Computed values

compound; method; remark; result; experimental value
trigonal lanthanum oxysulfide (0001)/indium monoselenide (0001) (P6_3/mmc) stack; r2SCAN+rVV10 with HSE06 band edges; -; "valence band lineup (La2O2S measured from InSe) 0.186 eV; conduction band lineup (La2O2S measured from InSe) 3.15 eV"; -
P4/nmm LaCuOS(001) on P-43m Cu3VSe4(100); r2SCAN+rVV10 with HSE06 band edges; -; "valence band lineup (LaCuOS measured from Cu3VSe4) 0.52 eV; conduction band lineup (LaCuOS measured from Cu3VSe4) 1.67 eV"; -
orthorhombic indium monosulfide (100)/cubic aluminum phosphide (110) stack; r2SCAN+rVV10 with HSE06 band edges; -; "valence band lineup (InS measured from AlP) -0.929 eV; conduction band lineup (InS measured from AlP) -1.31 eV"; -
orthorhombic platinum tetrafluoride (110)/tetragonal strontium tungstate (101) stack; r2SCAN+rVV10 with HSE06 band edges; -; "valence band lineup (PtF4 measured from SrWO4) -0.91 eV; conduction band lineup (PtF4 measured from SrWO4) -3.56 eV"; -
P63/mmc MoS2(0001) on P63mc CdS(0001)A; r2SCAN+rVV10 with HSE06 band edges; -; "valence band lineup (MoS2 measured from CdS) 0.186 eV; conduction band lineup (MoS2 measured from CdS) -0.560 eV"; -
perovskite gadolinium scandate (100)/β-Ba2TiO4(10-1) stack; r2SCAN+rVV10 with HSE06 band edges; 4f levels left out; "valence band lineup (GdScO3 measured from Ba2TiO4) 0.21 eV; conduction band lineup (GdScO3 measured from Ba2TiO4) 0.73 eV"; -
cubic cadmium selenide (100)/orthorhombic molybdenum trioxide (100) stack; r2SCAN+rVV10 with HSE06 band edges; -; "valence band lineup (CdSe measured from MoO3) 2.79 eV; conduction band lineup (CdSe measured from MoO3) 0.981 eV"; -
tetragonal zinc phosphide (101)/tetragonal lanthanum oxytelluride (101) stack; r2SCAN+rVV10 with HSE06 band edges; -; "valence band lineup (Zn3P2 measured from La2O2Te) 0.918 eV; conduction band lineup (Zn3P2 measured from La2O2Te) -0.527 eV"; -
trigonal MgBe2N2(0001)/antifluorite lithium oxide (111) stack; r2SCAN+rVV10 with HSE06 band edges; -; "valence band lineup (MgBe2N2 measured from Li2O) 0.56 eV; conduction band lineup (MgBe2N2 measured from Li2O) -0.68 eV"; -
orthorhombic magnesium germanium nitride (010)/trigonal strontium metaantimonate (10-12) stack; r2SCAN+rVV10 with HSE06 band edges; -; "valence band lineup (MgGeN2 measured from SrSb2O6) 2.48 eV; conduction band lineup (MgGeN2 measured from SrSb2O6) 1.80 eV"; -
tetragonal xenon difluoride (101)/rhombohedral calcium cyanamide (01-12) stack, coincidence cell 2; r2SCAN+rVV10 with HSE06 band edges; -; "valence band lineup (XeF2 measured from CaCN2) -2.77 eV; conduction band lineup (XeF2 measured from CaCN2) -3.75 eV"; -
orthorhombic antimony trisulfide (100)/orthorhombic RbO(011) stack; r2SCAN+rVV10 with HSE06 band edges; -; "valence band lineup (Sb2S3 measured from RbO) -0.97 eV; conduction band lineup (Sb2S3 measured from RbO) -2.69 eV"; -
hexagonal molybdenum diselenide (0001)/rhombohedral MgPdF6(0001) stack; r2SCAN+rVV10 with HSE06 band edges; -; "valence band lineup (MoSe2 measured from MgPdF6) 3.70 eV; conduction band lineup (MoSe2 measured from MgPdF6) 0.86 eV"; -
P41212 SiO2(100) on F-43m CdTe(100); r2SCAN+rVV10 with HSE06 band edges; -; "valence band lineup (SiO2 measured from CdTe) -4.05 eV; conduction band lineup (SiO2 measured from CdTe) 2.22 eV"; the interface of SiO2 with CdTe: valence band offset 4.7 eV (CdTe's edge is the higher, (111) face)
zinc-blende beryllium telluride (110)/cubic cadmium sulfide (110) stack; hybrid DFT (HSE06); -; valence band lineup (BeTe measured from CdS) 1.35 eV; -
P4/nmm BaHCl(001) on Fm-3m BaO(100); r2SCAN+rVV10 with HSE06 band edges; -; "valence band lineup (BaHCl measured from BaO) -2.01 eV; conduction band lineup (BaHCl measured from BaO) -0.81 eV"; -
cubic zirconia(110)/cubic magnesium germanide (110) stack; r2SCAN+rVV10 with HSE06 band edges; -; "valence band lineup (ZrO2 measured from Mg2Ge) -4.21 eV; conduction band lineup (ZrO2 measured from Mg2Ge) 0.36 eV"; -
tetragonal Ga2AsP(100) [zincblende (110)]/cubic germanium(110) stack; r2SCAN+rVV10 with HSE06 band edges; not checked against measurements; "valence band lineup (Ga2AsP measured from Ge) -0.76 eV; conduction band lineup (Ga2AsP measured from Ge) 0.33 eV"; -
trigonal zirconium diselenide (0001)/cubic ceria(111) stack; r2SCAN+rVV10 with HSE06 band edges; -; "valence band lineup (ZrSe2 measured from CeO2) 0.826 eV; conduction band lineup (ZrSe2 measured from CeO2) -1.81 eV"; -
antiperovskite K3OI(100)/hexagonal gallium nitride (11-20) stack; r2SCAN+rVV10 with HSE06 band edges; -; "valence band lineup (K3OI measured from GaN) -0.61 eV; conduction band lineup (K3OI measured from GaN) -1.45 eV"; -
Pca21 HfO2(210) on P3221 SiO2(10-10); r2SCAN+rVV10 with HSE06 band edges; -; "valence band lineup (HfO2 measured from SiO2) 0.748 eV; conduction band lineup (HfO2 measured from SiO2) -1.08 eV"; -
I-42d CuAlS2(110) on C2221 Y3TaO7(100); r2SCAN+rVV10 with HSE06 band edges; -; "valence band lineup (CuAlS2 measured from Y3TaO7) 1.27 eV; conduction band lineup (CuAlS2 measured from Y3TaO7) -0.655 eV"; -
rhombohedral CaSnF6(01-12)/hafnium oxide (011) (Pbca) stack; r2SCAN+rVV10 with HSE06 band edges; -; "valence band lineup (CaSnF6 measured from HfO2) -2.59 eV; conduction band lineup (CaSnF6 measured from HfO2) -0.626 eV"; -
c-BN(110)/trigonal CaO2H2(0001) stack; r2SCAN+rVV10 with HSE06 band edges; -; "valence band lineup (BN measured from CaO2H2) -1.46 eV; conduction band lineup (BN measured from CaO2H2) -1.82 eV"; -
C2/m SrBi2O4(100) on P42/nmc HfO2(001), fit 2; r2SCAN+rVV10 with HSE06 band edges; -; "valence band lineup (SrBi2O4 measured from HfO2) 1.21 eV; conduction band lineup (SrBi2O4 measured from HfO2) -1.56 eV"; -
rhombohedral molybdenum disulfide (0001)/cubic gallium arsenide (111)B stack, coincidence cell 2; r2SCAN+rVV10 with HSE06 band edges; -; "valence band lineup (MoS2 measured from GaAs) -0.821 eV; conduction band lineup (MoS2 measured from GaAs) -0.716 eV"; -
I-42d CuInSe2(110) on I-42d ZnGeAs2(110); r2SCAN+rVV10 with dielectric-dependent hybrid r2SCAN band edges; not checked against measurements; "valence band lineup (CuInSe2 measured from ZnGeAs2) -0.36 eV; conduction band lineup (CuInSe2 measured from ZnGeAs2) -0.56 eV"; -
P-4m2 Si3Ge(210) [diamond structure (310)] on Pnma MgB4(001); r2SCAN+rVV10 with HSE06 band edges; -; "valence band lineup (Si3Ge measured from MgB4) -0.888 eV; conduction band lineup (Si3Ge measured from MgB4) -0.737 eV"; -
I-42d ZnGeAs2(100) on F-43m GaAs(100), fit 2; r2SCAN+rVV10 with dielectric-dependent hybrid r2SCAN band edges; not checked against measurements; "valence band lineup (ZnGeAs2 measured from GaAs) 0.14 eV; conduction band lineup (ZnGeAs2 measured from GaAs) -0.23 eV"; -
monoclinic strontium germanate (10-1)/silica(110) (I-42d) stack; r2SCAN+rVV10 with HSE06 band edges; -; "valence band lineup (SrGeO3 measured from SiO2) 1.46 eV; conduction band lineup (SrGeO3 measured from SiO2) -1.10 eV"; -
cubic germanium(110)/perovskite yttrium scandate (001) stack; r2SCAN+rVV10 with HSE06 band edges; -; "valence band lineup (Ge measured from YScO3) 3.38 eV; conduction band lineup (Ge measured from YScO3) -2.25 eV"; -
cubic lithium bromide (100)/X1-La2SiO5(10-1) stack; r2SCAN+rVV10 with HSE06 band edges; -; "valence band lineup (LiBr measured from La2SiO5) 0.171 eV; conduction band lineup (LiBr measured from La2SiO5) 0.0626 eV"; -